First-principles data

crystal; symmetry; method; result
Sc4MgCuGa2; R-3m; DFT (r2SCAN); "energy above hull 23 meV/atom; cohesive energy 3.87 eV/atom; states at Fermi level 0.68 per eV per atom; unenhanced Sommerfeld coefficient 12.80 mJ/(mol K²); density 4.45 g/cm³"
Y3HfAs4; Cmmm; DFT (r2SCAN); "energy above hull 12 meV/atom; cohesive energy 5.41 eV/atom; states at Fermi level 0.21 per eV per atom; unenhanced Sommerfeld coefficient 4.00 mJ/(mol K²); density 6.68 g/cm³; formation energy with spin-orbit coupling -1.637 eV/atom"
La2Ni4AuAs3; P-4m2; DFT (r2SCAN); "energy above hull 52 meV/atom; cohesive energy 4.65 eV/atom; states at Fermi level 0.48 per eV per atom; unenhanced Sommerfeld coefficient 11.3 mJ/(mol K²); density 8.93 g/cm³; formation energy with spin-orbit coupling -0.804 eV/atom"
Ca2NF; Fd-3m; DFT (r2SCAN); "isochoric heat capacity (50 K) 12.4 J/(mol K); isochoric heat capacity (100 K) 42.4 J/(mol K); isochoric heat capacity (200 K) 74.4 J/(mol K); isochoric heat capacity (298 K) 86.4 J/(mol K); isochoric heat capacity (600 K) 96.0 J/(mol K); isochoric heat capacity (1000 K) 98.4 J/(mol K)"
IrCu3Zn4; Pmma; DFT (r2SCAN); "energy above hull 42 meV/atom; cohesive energy 3.23 eV/atom; states at Fermi level 0.33 per eV per atom; unenhanced Sommerfeld coefficient 6.24 mJ/(mol K²); density 10.42 g/cm³; formation energy with spin-orbit coupling -0.141 eV/atom"
Ni3As2Se2; C2/m; DFT (r2SCAN); "energy above hull 47 meV/atom; cohesive energy 3.82 eV/atom; states at Fermi level 0.56 per eV per atom; unenhanced Sommerfeld coefficient 9.24 mJ/(mol K²); density 7.24 g/cm³"
Ti6O2N; P-31m; DFT (r2SCAN); "energy above hull 23 meV/atom; cohesive energy 6.07 eV/atom; states at Fermi level 0.67 per eV per atom; unenhanced Sommerfeld coefficient 14.31 mJ/(mol K²); density 5.08 g/cm³"
ordered ScIn0.75Al0.25; P4/mmm; DFT (r2SCAN); "energy above hull 6 meV/atom; cohesive energy 3.89 eV/atom; states at Fermi level 0.54 per eV per atom; unenhanced Sommerfeld coefficient 2.54 mJ/(mol K²); density 5.32 g/cm³"